We ran r2SCAN on the (001) facet of Sc5O6 (C2/m) and found that its surface energy is 1.46 J/m².